crystal, space group, method, result
Li4AgBr5, R3m, r2SCAN, "cell volume V (hexagonal axes, Z = 3) 782.4 Å³"
monoclinic BiCd2AlO6, "P21/c, #14", r2SCAN, cell volume V 230.4 Å³; number of atoms in the cell 20; volume per atom 11.52 Å³
gurimite (Ba3V2O8), -, revTPSS, cell volume V (hexagonal axes) 617.4 Å³; number of formula units Z 3; volume per atom 15.83 Å³
Ag2CuSbTe4, I-42m, PET-OMAD-S (machine-learned potential), cell volume V 487.7 Å³; number of formula units Z 2
orthorhombic WGeSi, "Cmcm, #63", PBE, cell volume V (Z = 4) 174.5 Å³; volume per atom 14.54 Å³
trigonal CaMgZn2Al2, "P-3m1, #164", WC, cell volume V (Z = 1) 117.0 Å³
rhombohedral Zr2NCl2, "R-3m, #166", r²SCAN+rVV10, "cell volume V (hexagonal axes, 15 atoms) 268.1 Å³"
orthorhombic WTi3, "Cmmm, #65", r2SCAN, cell volume V (Z = 2) 133.2 Å³